First-principles data

* YbMnF7 (P2_1): r²SCAN+U number of 2p electrons per fluorine atom in filled states 5.5, occupied F 2p band center relative to the valence band maximum -2.93 eV
* Ag2BeSiSe4 (I-4): r2SCAN meta-GGA (remark: signs depend on the cell's orientation) r41^el -1.93 pm/V, r63^el -1.80 pm/V, r13^el -0.83 pm/V, r51^el -0.89 pm/V
* Ru4Zn3 (I4/mmm): r2SCAN meta-GGA free-carrier plasma frequency 3.78 eV, square root of the mean-square Fermi velocity 3.51 ×10⁵ m/s, ρλ 14.4 ×10⁻¹⁶ Ω m², minimum plasma frequency 2.27 eV, maximum Drude plasma frequency 4.35 eV, ρλ product along the best axis 11.0 ×10⁻¹⁶ Ω m²
* single-layer ZrSe2/CoSi2(110): r²SCAN+rVV10 with HSE06 band edges (remark: this method failed a lab check: a barrier's change between two contacts, against spectra) Schottky barrier Φ_n 0.345 eV, Schottky barrier Φ_p 0.698 eV